Computed values

formula	space group	functional	result
ZrW2MoSi8	#47	rMS-RPBEl	volume of the conventional unit cell (12 atoms) 169.9 Å³; volume per atom 14.16 Å³
NbVMo2B4	#38	MACE-MPA-0 (machine-learned potential)	volume of the conventional unit cell (Z = 2) 165.7 Å³; volume per atom 10.35 Å³
CaHg2I2	#164	r2SCAN+rVV10	volume of the conventional unit cell (5 atoms) 190.5 Å³
VMn3	#221	DFT-r2SCAN	volume of the conventional unit cell 44.59 Å³; number of atoms in the cell 4; volume per atom 11.15 Å³
La2Zn3Al	#8	DFT-r2SCAN	volume of the conventional unit cell 270.7 Å³; number of formula units Z 2
high-pressure orthorhombic iron tetraphosphide	-	DFT (LDA)	volume of the conventional unit cell (Z = 4) 272.2 Å³
scheelite-type lutetium orthovanadate	#88	PET-MAD-S 1.6 (machine-learned potential)	volume of the conventional unit cell 271.4 Å³; number of atoms in the cell 24; volume per atom 11.31 Å³
KNa2POS3	Cm	SevenNet-l3i5 (machine-learned potential)	volume of the conventional unit cell 365.5 Å³; number of formula units Z 2; volume per atom 22.84 Å³